r²SCAN+rVV10 run on CsYbS2 (R-3m, #166) finished: reflectance (450 nm) = 19 %, reflectance (550 nm) = 14 %, reflectance (633 nm) = 13 %, reflectance (650 nm) = 14 %
GGA-PBEsol run on LiPbN (P63mc, #186) finished: lowest optical phonon at the zone centre (negative if imaginary) = 11.29 cm⁻¹
r²SCAN run on Ba5Mg4In (P4/mmm) (remark: metallic, and in good metals electrons carry most of the heat) finished: bulk over shear modulus = 1.56, longitudinal sound speed = 3.04 km/s, transverse sound speed = 1.79 km/s, mean sound speed = 1.98 km/s, Debye temperature = 170 K, minimum lattice thermal conductivity = 0.31 W/(m K)
BEEF-vdW run on YCo2Ge2 (I4/mmm) (remark: without LO-TO splitting) finished: highest zone-center phonon frequency = 295 cm-1
r²SCAN+rVV10 run on Cu3NbSe4(110)/VFeSb(110) junction finished: work of separation = 1.57 J/m², shortest distance across = 2.28 Å, interface dipole = 1.37 eV
evGW0@r²SCAN run on CdSiS3 (R-3), on the lattice of ZnSiS3 finished: calculated band gap = 2.35 eV
r²SCAN+rVV10 run on C21H14N2O2 (P-1, #2) finished: electrons per atom (filled shells, C 2p) = 2.8, band centre from the valence band top (filled shells, C 2p) = -5.27 eV, electrons per atom (filled shells, H 1s) = 0.7, band centre from the valence band top (filled shells, H 1s) = -6.33 eV, electrons per atom (filled shells, O 2p) = 4.4, band centre from the valence band top (filled shells, O 2p) = -4.36 eV
rev-vdW-DF2 run on Pb2Ag2Bi2Se3S3 (Pm) finished: hole mass (harmonic mean over directions) = 0.368 m_e
r²SCAN run on BiZn2ScO6 (R3, #146), for T = 300 K finished: lattice thermal conductivity within one 100 nm grain (a) = 2.3 W/(m K), lattice thermal conductivity within one 100 nm grain (b) = 2.3 W/(m K), lattice thermal conductivity within one 100 nm grain (c) = 2.4 W/(m K)
r²SCAN run on CuIn2AsS2 (I-4m2, #119) finished: shear modulus = 27 GPa, Young's modulus = 70 GPa
r²SCAN+rVV10 run on FrNdCdPo2Te (Cmcm) finished: volume = 40.1 Å³/atom
r²SCAN run on YMg4S5 (I4/mmm, #139) finished: daylight through a 10 nm film = 91 %, width of hyperbolic range = 0.25 eV, mean interband ε2 from 800 to 2500 nm = 1.9
GGA-PBEsol run on Ca2Ni7P4 (Pmn21, #31) finished: electron phonon coupling lambda = 0.31, three lowest branches share of lambda = 10 %, superconducting temperature = 0.00 K, superconducting temperature anisotropic = 0.00 K, Sommerfeld coefficient with phonon enhancement = 23 mJ/(K² mol of formula units), states of both spins at Fermi level = 0.57 per eV per atom
r²SCAN with the coupling to phonons run on Sc2Tc3Si (R-3m, #166), spin-orbit: if heavy finished: Sommerfeld coefficient γ in r2SCAN, with any correction for spin-orbit coupling = 11.81 mJ/(mol K²)
r²SCAN run on NaInGe2O6 (C2/c, #15) (remark: no self-trapped carrier was found) finished: electron self-trapping energy = 0.00 eV
r²SCAN run on Ba5Sr2 (R-3m) finished: volume = 62.7 Å³/atom